r2SCAN predicts that FeCo4Pt5 (space group Pmmm) has a cell volume per atom of 13.5 A^3/atom.

r2SCAN predicts that the (001) surface of WMnB (space group Pnma) (ending in Mn over B) has a magnetic moment within the atomic spheres of the uppermost Mn atoms of 3.88 μB.

r²SCAN with HSE06 band edges predicts that a Ba monovacancy (VBa) in triclinic Ba2P2TeO9 (space group P-1) (Wyckoff position 2i (0.37, 0.81, 0.42), at the chemical potential limit that most favours the defect) has a formation energy for E_F in the middle of the band gap of 0.82 eV.

r2SCAN gives Au4Sn3Bi (space group Cmmm) an unscreened free-electron (Drude) plasma energy of 8.61 eV, a minimum Drude plasma frequency over polarization directions of 8.47 eV, a lowest plasmon energy of 10.01 eV, a negative of the ratio of the real to the imaginary part of the permittivity at 633 nm of 1.2, a solar absorptance of an opaque sample of 14 % and a daylight transmittance of a 10 nm film of 15 %.

r2SCAN gives tetragonal Ga2V6C (space group I4/mmm) a real dielectric function ε_1(633 nm) of 1.6 and an absorptive part ε_2 of the complex permittivity for 633 nm light of 23.

r²SCAN+rVV10 predicts that monoclinic TaOBrCl2 (space group C2/m) has a hole mass along the b-axis of 2.9 m0, a hole effective mass at 10 degrees from the direction perpendicular to the ab plane of 6.9 m0 and a m* of holes at 10° from the a-axis of 33 m0.

r2SCAN predicts that orthorhombic ordered Hf0.6Zr0.4 (space group Cmcm) (remark: metallic, and in good metals electrons carry most of the heat) has a B/G of 1.95, a v_l of 4.10 km s⁻¹, a transverse speed of sound of 2.26 km s⁻¹, an average sound speed v_avg of 2.52 km s⁻¹, a Debye temperature θ_D of 264 K and an amorphous limit of the lattice thermal conductivity of 0.60 W/(m K).

r²SCAN+U gives Li3CoMnO6 (space group C2) an energy above the convex hull of 136 meV atom⁻¹ and a mass per unit volume of 3.88 g/cc.

r²SCAN+rVV10 gives monoclinic Sr6TeSe5 (space group C2/m) (calculated at 300 K) an a-axis lattice thermal conductivity of a single 100 nm grain of 5.0 W/(m K), a lattice thermal conductivity along the b axis within a single 100 nm grain of 4.3 W/(m K) and a κ_L along c in a single 100 nm grain of 5.1 W/(m K).

r2SCAN predicts that orthorhombic Ag2Sr (space group Imma) has a shear modulus of 18.8 GPa, a Young's modulus (Y) of 49.6 GPa, a Poisson's ratio (μ) of 0.32, a mass per unit volume of 6.58 g/cc, a bulk modulus under hydrostatic loading of 45.5 GPa and a Ranganathan–Ostoja-Starzewski anisotropy index of 0.30.

r²SCAN+rVV10 gives amorphous B0.59N0.14H0.27 (ρ = 2.428 g/cm³) (remark: a learned potential made the glass; the glass is under strong stress; the alloy has partly unmixed) a minimum thermal conductivity κ_min at 300 K from the Cahill model of 2.0 W/(m K), a Cahill–Pohl κ_min in the high-temperature limit of 4.7 W/(m K), a longitudinal acoustic velocity of 12.9 km s⁻¹ and a transverse sound velocity of 7.41 km s⁻¹.

r²SCAN+rVV10 with HSE06 band edges gives a TmTl(111) [Pm-3m] contact to YOF(0001) [R-3m] (remark: this method failed a lab check: a barrier's change between two metals on one substrate; 4f levels left out) a Φ_Bn of 0.80 eV and a Φ_Bp of 5.86 eV.

r2SCAN predicts that tetragonal Sn2Ga4NiLa2 (space group I4/mmm) has an absorptive part of the interband relative permittivity at 3 eV of 15 and an absorptive part of the interband relative permittivity at 5 eV of 9.1.

HSE06 gives B on Ta's site in amorphous Ta2O5 (mean over sites) (remark: this method missed its lab check; a learned potential made the glass; only 3 of 6 sites gave a value) a vertical transition level (-1 → -2) relative to the valence band maximum of 3.00 eV and a vertical trap depth below the conduction band edge for q = -1 → -2 of 1.83 eV.

HSE06 + SOC predicts that electrons as charge carriers in monoclinic AgLa3O6 (space group P2/m) has a thermopower at 900 K for a doping level of 1e+18 cm⁻³ of -705 μV/K, a thermopower at 900 K for a doping level of 1e+19 cm⁻³ of -506 μV/K, a thermopower at 900 K for a doping level of 1e+20 cm⁻³ of -309 μV/K and a thermopower at 900 K for a doping level of 1e+21 cm⁻³ of -117 μV/K.

r²SCAN with HSE06 band edges predicts that a Ni dopant on a vanadium site (Ni_V) in orthorhombic SrVO5SeF (space group Pbca) (remark: further charges may be stable) has an emission FWHM at 300 K for electron capture in charge state +1 of 0.63 eV.

HSE06+D3 predicts that monoclinic C7H3F2N (space group P21/m) (at 6 GPa) has a calculated energy gap of 4.03 eV.

r²SCAN + SOC predicts that electrons as charge carriers in rhombohedral ordered CdSe0.2S0.8 (space group R3m) has a largest ratio of power factor to scattering time at 300 K of 1.5 ×10¹⁰ W/(m K² s), a largest ratio of power factor to scattering time at 600 K of 4.1 ×10¹⁰ W/(m K² s) and a largest ratio of power factor to scattering time at 900 K of 7.7 ×10¹⁰ W/(m K² s).

r2SCAN gives orthorhombic PuCs2O3 (space group Cmc21) a calculated energy gap of 1.36 eV.

SevenNet-0 (machine-learned potential) predicts that monoclinic CuPtO2 (space group P2/m) has a min. optical phonon freq. at Γ (imag. as negative) of -30.80 cm⁻¹.

r2SCAN predicts that amorphous Zr75Si20P5 (remark: a learned potential made the glass) has a mass density ρ_m of 6.052 g/cc, a CN_avg of 11.963, a mean bond length ⟨d⟩ of 3.090 angstrom and a formation energy E_f of -0.471 eV/atom.

r2SCAN predicts that the (001) surface of NbN (space group I41md) (ending in Nb over N, from the bulk band edges) has a surface ionization potential (IP) of 5.17 eV.

r²SCAN+U predicts that A-site-ordered Mn2YBaO6 (space group C2/m) has a single-crystal elastic constant C46 of 0.3 GPa.

MACE-MPA-0+D3(BJ) (machine-learned potential) gives monoclinic In3AsS3 (space group Cm) ([001] axis strained by +4.5%, remaining dimensions unchanged) a strain energy of 9.399 meV atom⁻¹ and a uniaxial stress σ (positive in tension) of 2.319 GPa.

r2SCAN gives an Y dopant on a Ti site adjacent to an Y dopant on a Ti site (YTi–YTi) in anatase TiO2 (space group I41/amd) (remark: the host may rearrange around Y_Ti–Y_Ti(+1)) a transition level ε(0/+) measured from the VBM of 0.18 eV.

HSE06 gives orthorhombic OsCl3F (space group Pmma) a calculated min. direct gap of 2.26 eV.

MACE-MPA-0+D3(BJ) (machine-learned potential) gives LuSbCl6 (space group C2) a min. optical phonon freq. at Γ (imag. as negative) of 40.48 cm⁻¹.

r²SCAN+rVV10 shifted to the HSE06 gap predicts that monoclinic Sr4As2O (space group P21/m) has a calculated absorption onset relative to the band gap of 0.48 eV, a direct absorption edge (α = 10 μm⁻¹) of 1.96 eV, an absorption coefficient at 589 nm from direct transitions of 12 per μm and a limiting efficiency of a 0.5-micrometre-thick solar cell based on the direct absorption spectrum of 21.2 %.

HSE06+BSE gives BaSbO2Cl (space group Cmcm) an E_b (lowest direct exciton) of 0.705 eV and a n at 589 nm including e–h interaction of 2.136.

r2SCAN predicts that orthorhombic Pt2Ta3Ti3 (space group Pmm2) has an average Bader volume of Ti of 11.0 Å3, an average Bader volume of Ta of 16.5 Å3 and an average Bader volume of Pt of 24.9 Å3.

r²SCAN+rVV10 predicts that orthorhombic Li2CsCl3 (space group Pbcn) has an average Bader volume of Cs of 38.1 Å3, an average Bader volume of Li of 3.5 Å3 and an average Bader volume of Cl of 35.4 Å3.

PBEsol gives tetragonal Cu2Ni3W (space group P4/mmm) a min. optical phonon freq. at Γ (imag. as negative) of 99.63 cm⁻¹, a phonon contribution to the basal-plane electrical resistivity at 300 K of 13.24 micro-ohm cm, a phonon-limited electrical resistivity ρ_c at 300 K of 13.68 micro-ohm cm, an electron-phonon coupling constant λ of 0.283 and an electron mean free path at 300 K of 8.178 nm.